First-principles data

Calculations on VMn₂Si in F4̄3m with r2SCAN (remark: doubtful) yield a volume of the unit cell of 195.7 Å³ and a number of atoms in the cell of 16.
With Stillinger-Weber (force field), we obtain for Cd₂HgTe₃ in P3m1 a conventional cell volume (6 atoms) of 203.3 Å³.
With SevenNet-0 (machine-learned potential), we obtain for PdNi2SnIn6 in Pm (remark: doubtful: it relaxed to a cell whose proportions differ from the given one's by over 8%) a cell volume (10 atoms) of 215.0 Å³.
Calculations on TiLaGe in I4/mmm with r²SCAN+rVV10 yield a cell volume (Z = 4) of 283.8 Å³.